Simulation summary

Task: estimate the AM05 result for L12 Pt₃Cr.
Answer: density of states within about 0.4 eV of the Fermi level 1.144 states/eV per atom, spin polarisation near the Fermi level 58.59 % and largest spin moment on one atom 2.665 μB
When it is measured, the ordered moment is 2.22 μB (for Cr, 300 K, ordered alloy).